formula	symmetry	method	result
Pu2RbCl7	Cmmm	r²SCAN+U	mean net atomic charge of Rb from Bader analysis 0.92 e; mean net atomic charge of Pu from Bader analysis 2.09 e; mean net atomic charge of Cl from Bader analysis -0.73 e
Ni3Ti3GeSi2	P-62m	r2SCAN	mean net atomic charge of Ti from Bader analysis 1.42 e; mean net atomic charge of Ni from Bader analysis -0.62 e; mean net atomic charge of Ge from Bader analysis -0.62 e; mean net atomic charge of Si from Bader analysis -0.88 e
UCdTl2Br8	P2/m	r²SCAN+U	mean net atomic charge of Tl from Bader analysis 0.73 e; mean net atomic charge of Cd from Bader analysis 1.08 e; mean net atomic charge of U from Bader analysis 2.27 e; mean net atomic charge of Br from Bader analysis -0.60 e
CuPd6Ni	P4/mmm	r2SCAN	mean net atomic charge of Ni from Bader analysis 0.40 e; mean net atomic charge of Pd from Bader analysis -0.12 e; mean net atomic charge of Cu from Bader analysis 0.30 e
Ag2ClF	Cmce	r2SCAN	mean net atomic charge of Ag from Bader analysis 0.65 e; mean net atomic charge of Cl from Bader analysis -0.55 e; mean net atomic charge of F from Bader analysis -0.74 e
Ca3LaPt8	P3m1	r2SCAN	mean net atomic charge of Ca from Bader analysis 1.41 e; mean net atomic charge of La from Bader analysis 1.59 e; mean net atomic charge of Pt from Bader analysis -0.73 e
ZnPdTb	P-62m	r2SCAN	mean net atomic charge of Tb from Bader analysis 1.54 e; mean net atomic charge of Pd from Bader analysis -1.35 e; mean net atomic charge of Zn from Bader analysis -0.19 e
Sr2Ge2Sb	P4/mbm	r²SCAN+rVV10	mean net atomic charge of Sr from Bader analysis 1.35 e; mean net atomic charge of Ge from Bader analysis -1.01 e; mean net atomic charge of Sb from Bader analysis -0.68 e
chromium monogermanide	P2_13	r2SCAN	mean net atomic charge of Cr from Bader analysis 0.62 e; mean net atomic charge of Ge from Bader analysis -0.62 e
Pd9Hf2Sc	P4/mmm	r2SCAN	mean net atomic charge of Sc from Bader analysis 1.66 e; mean net atomic charge of Hf from Bader analysis 1.84 e; mean net atomic charge of Pd from Bader analysis -0.59 e
diiron silicide	P4/mmm	r2SCAN	mean net atomic charge of Fe from Bader analysis -0.15 e; mean net atomic charge of Si from Bader analysis 0.30 e
Ti2Ge	I4/mmm	r2SCAN	mean net atomic charge of Ti from Bader analysis 0.95 e; mean net atomic charge of Ge from Bader analysis -1.91 e
CoCu2F9	C2/m	r²SCAN+U	mean net atomic charge of Cu from Bader analysis 1.82 e; mean net atomic charge of Co from Bader analysis 2.06 e; mean net atomic charge of F from Bader analysis -0.63 e
La6SbSe2S3	C2/m	r²SCAN+rVV10	mean net atomic charge of La from Bader analysis 1.56 e; mean net atomic charge of Sb from Bader analysis -1.65 e; mean net atomic charge of Se from Bader analysis -1.46 e; mean net atomic charge of S from Bader analysis -1.60 e
Rh3La2As	R-3m	r2SCAN	mean net atomic charge of La from Bader analysis 1.32 e; mean net atomic charge of Rh from Bader analysis -0.71 e; mean net atomic charge of As from Bader analysis -0.51 e
CuGe2Te4	P-42m	r²SCAN+rVV10	mean net atomic charge of Cu from Bader analysis 0.18 e; mean net atomic charge of Ge from Bader analysis 0.38 e; mean net atomic charge of Te from Bader analysis -0.23 e